Formula & Symmetry & Method & Result \\
\hline
LiAg$_{3}$TiSe$_{4}$ & #215 & HSE06 & volume of the conventional unit cell (9 atoms) 235.2 Å³ \\
TiWCu & P4/nmm & EAM (force field) & volume of the conventional unit cell (6 atoms) 92.13 Å³ \\